Calculated properties

[DFT (r2SCAN)] Nb2V3Ge in R-3m: colour CIELAB (L*) = 82, colour CIELAB (a*) = 0.00, colour CIELAB (b*) = 6, colour CIELAB (C*) = 6
[DFT (r2SCAN)] Nb3O in R-3c: density = 8.22 g/cm³, energy above competing phases = 140 meV/atom, cohesive energy = 6.48 eV/atom, states at Fermi level = 0.62 per eV per atom
[r2SCAN+U+rVV10] KSrCrCl₆ (potassium strontium chromium chloride) in P3̄1c, trigonal: field gradient Vzz (Cl) = 11.5 ×10²¹ V/m², field gradient's asymmetry (Cl) = 0.33, quadrupole coupling size (Cl) = 22.7 MHz, highest NQR line (Cl) = 11.6 MHz
[r2SCAN+U] MnGa₂MoO₈ (manganese gallium molybdenum oxide) in Cmmm, orthorhombic: calculated band gap = 1.02 eV
[DFT (r2SCAN)] Gd₂(SO₄)₃ in R3̄c, rhombohedral: magnetisation = 0.54 T
[r2SCAN+rVV10] F-43m GaSb(110) on F-43m AlP(110): work of separation = 0.81 J/m², shortest distance across = 2.40 Å, interface dipole = -0.31 eV
[DFT (r2SCAN)] Pb₃Si₂C₃ in Fmm2, orthorhombic: energy of formation = 0.72 eV per atom
[PBEsol+SOC] HfNi₆Ge₆ (hafnium nickel germanide) in P6/mmm, hexagonal, (0001)-plane biaxial strain: +1.5%: density of states within about 0.4 eV of the Fermi level = 0.585 states/eV per atom
[DFT (r2SCAN)] CaIrO₃ (calcium iridium oxide) in R3̄c, rhombohedral: mean spins with what they induce (Ir) = 0.99 μB
[PBEsol+DMFT] intermetallic RuPt₇ in Fm3̄m, cubic: largest lasting moment of a d shell in the paramagnet = 0.510 μB, largest instantaneous moment of a d shell = 1.726 μB, mass enhancement of the quasiparticles = 1.085
[r2SCAN+rVV10] HgAsP in C2, monoclinic: shear modulus = 13.8 GPa, Young's modulus = 36.3 GPa, Poisson ratio = 0.32, density = 7.53 g/cm³, hydrostatic bulk modulus = 29.0 GPa, universal anisotropy index = 5.3
[MACE-MPA-0 (machine-learned potential)] Ba2HfTaO6 in P4/mmm, +1% biaxial strain in the (110) plane: energy relative to the unstrained cell = 2.682 meV/atom, mean in-plane stress, positive in tension = 2.894 GPa